orthorhombic AlMnLu in #74 was studied in GGA-PBEsol, where its unit-cell volume equals 205.3 Å³ and its number of atoms in the cell equals 12.

trigonal Bi₂Mg₂Ca in #164 was studied in r2SCAN+rVV10, where its unit cell volume (5 atoms) equals 148.6 Å³.

Within GGA-PBEsol, MgZn5Te6 in R3 is found to have a unit-cell volume (hexagonal axes) of 1039 Å³, a number of formula units Z of 3 and a volume per atom of 28.86 Å³.

claudetite (As2O3) in P21/c was studied in revPBE (remark: it relaxed far from the starting structure), where its cell volume equals 510.8 Å³ and its number of formula units Z equals 4.

Within HSE06 hybrid DFT, rhombohedral SrCaNF in #160 is found to have a unit cell volume (hexagonal axes, Z = 3) of 215.0 Å³.

monoclinic SrSb₃ in #12 was studied in r2SCAN meta-GGA, where its unit cell volume equals 547.5 Å³ and its number of atoms in the cell equals 16.

orthorhombic NbSc₂LiN₄ in #42 was studied in r2SCAN meta-GGA, where its unit cell volume (32 atoms) equals 349.8 Å³.

trigonal HfSeTe in #156 was studied in DFT-LDA, where its volume of the unit cell equals 76.64 Å³ and its number of atoms in the cell equals 3.

Pb2InNbO6 in P4/mmm was studied in MACE-MPA-0 (machine-learned potential), where its volume of the conventional unit cell equals 144.1 Å³ and its number of atoms in the cell equals 10.

Within GGA-PBEsol, rhombohedral NbVC in #160 is found to have a conventional cell volume (hexagonal axes) of 111.3 Å³ and a number of atoms in the cell of 9.

monoclinic Zn₆Hg₂SeSTe₆ in #8 was studied in r2SCAN meta-GGA, where its cell volume equals 906.0 Å³, its number of formula units Z equals 2 and its volume per atom equals 28.31 Å³.

tetragonal MgZnSiAl₂ in #107 was studied in r2SCAN meta-GGA, where its unit cell volume (Z = 2) equals 175.6 Å³ and its volume per atom equals 17.56 Å³.

Within BLYP, cubic Tl₂PdCl₆ in #225 is found to have a conventional cell volume (36 atoms) of 1086 Å³ and a volume per atom of 30.17 Å³.

Within r2SCAN meta-GGA, monoclinic Ga₂InAg₃Se₆ in #12 is found to have a unit cell volume (24 atoms) of 505.8 Å³ and a volume per atom of 21.08 Å³.

Li4OsN4 in P42/nmc was studied in GGA-PBE, where its unit-cell volume equals 225.0 Å³ and its number of atoms in the cell equals 18.

hexagonal CuKSe in #194 was studied in GGA-PBEsol, where its unit cell volume equals 141.3 Å³ and its number of atoms in the cell equals 6.

Ca3Zn11 in Immm was studied in SG4, where its volume of the conventional unit cell equals 498.1 Å³ and its number of formula units Z equals 2.

Within GGA-PBEsol, Nb2AsP in Pmc21 is found to have a unit-cell volume of 133.3 Å³, a number of atoms in the cell of 8 and a volume per atom of 16.66 Å³.

Within r2SCAN meta-GGA, triclinic GaInZnTe₂S₂ in #1 is found to have a unit-cell volume of 191.2 Å³, a number of formula units Z of 1 and a volume per atom of 27.31 Å³.

rhombohedral Si₄Ge₃Sn in #160 was studied in rev-vdW-DF2, where its unit cell volume (hexagonal axes) equals 562.7 Å³, its number of formula units Z equals 3 and its volume per atom equals 23.45 Å³.

tetragonal Be₂Mo₂Zr in #127 was studied in r2SCAN meta-GGA, where its unit cell volume equals 137.2 Å³, its number of atoms in the cell equals 10 and its volume per atom equals 13.72 Å³.

Within TM, orthorhombic Be₄TeO₃ in #38 is found to have a unit cell volume of 164.5 Å³, a number of atoms in the cell of 16 and a volume per atom of 10.28 Å³.

Within GGA-PBEsol, MnP-type cobalt monophosphide is found to have a volume of the conventional unit cell of 88.45 Å³, a number of atoms in the cell of 8 and a volume per atom of 11.06 Å³.

Within r2SCAN+U, tetragonal VCrCs₂F₆ in #139 is found to have a unit-cell volume (Z = 2) of 326.0 Å³.